DFT results

[DFT-r2SCAN] InZnZrMg (Pmmm): reflectivity (450 nm) = 45 %, reflectivity (550 nm) = 50 %, reflectivity (633 nm) = 49 %, reflectivity (650 nm) = 48 %
[DFT-HSE06] C33H33Fe3MoO3P3 (R3): calculated energy band gap = 4.42 eV
[PET-OMat-S (machine-learned potential)] In₃Cu₄Pd (P3m1): ΔEf = 0.16 eV/atom
[OFR2] La6In2NO (Fm-3m): electronic DOS in a window of about ±0.4 eV centered on the Fermi energy = 0.572 states/eV per atom
[DFT-HSE06] HgAgNaSiSeTe₃ (P1): average volume per atom = 31.5 Å³ per atom
[MACE-MPA-0 (machine-learned potential)] Co₂La₂I (P-6m2): lowest optical phonon frequency at Γ (imaginary shown as negative) = 49.42 cm-1
[DFT-r2SCAN] YMnRhGe2 (I-4m2): Y-site Vzz = -1.44 ×10²¹ V/m², Y-site field-gradient asymmetry parameter = 0.42, Mn-site Vzz = -0.86 ×10²¹ V/m², Mn-site field-gradient asymmetry parameter = 0.87, absolute value of the nuclear quadrupole coupling constant of manganese = 6.89 MHz, max. NQR freq. (Mn) = 1.86 MHz
[DFT-r2SCAN] ZnLaAsO (R-3m): NN La–O separation = 2.39 Å, NN Zn–As separation = 2.48 Å
[DFT-r2SCAN] Co₂Ta₃Hf (Fmm2): interband imaginary permittivity ε″ at 0.5 eV = 126, interband imaginary permittivity ε″ at 0.75 eV = 70, interband imaginary permittivity ε″ at 1 eV = 46, interband imaginary permittivity ε″ at 1.25 eV = 42, interband imaginary permittivity ε″ at 1.5 eV = 38, interband imaginary permittivity ε″ at 2 eV = 27
[DFT-HSE06] Y₂Ba₂S₅ (P2₁/m): average volume per atom = 27.2 Å³ per atom
[HSE06 with spin–orbit coupling] fluorite-type strontium dichloride (Fm-3m), holes: maximum power factor per unit relaxation time (PF/τ) at 300 K = 29 ×10¹⁰ W/(m K² s), maximum power factor per unit relaxation time (PF/τ) at 600 K = 64 ×10¹⁰ W/(m K² s), maximum power factor per unit relaxation time (PF/τ) at 900 K = 98 ×10¹⁰ W/(m K² s)
[DFT-r2SCAN] AlCu₂, (001) film, ~8 Å slab cut parallel to the {0001} planes of the hexagonal parent structure: electronic DOS in a window of about ±0.2 eV centered on the Fermi energy = 0.359 states/eV per atom
[DFT-r2SCAN] Ni₂MoWP₄ (P-6m2): magnetization M = 0.00 μB per atom
[r2SCAN+rVV10] CuW₃ (Immm) (remark: doubtful: it includes the strain energy of another functional's geometry): ΔEf = 0.37 eV/atom
[r2SCAN+rVV10] HfS₂(0001)/KN₃(100): work of separation W_sep = 0.249 J m-2, shortest nearest-neighbour distance across the interface = 3.23 Å, dipole potential step across the interface = -0.00147 eV
[r2SCAN+rVV10] C₁₂H₁₂N₄O₇ (P2₁): DOS effective mass md* of the conduction band = 16 m₀, effective density of states for electrons at T = 300 K = 1.6e+21 cm^-3, energy distance from the lowest conduction band to the next = 0.00 eV, valence-band hole effective mass = 2.2 m₀, valence-band density-of-states effective mass = 4.2 m₀, effective density of states in the valence band at 300 K = 2.2e+20 cm^-3